According to PET-MAD-S 1.6 (machine-learned potential), CaMg5Se6 (C2/m, no. 12) has a unit cell volume of 515.1 Å³ and a number of formula units Z of 2.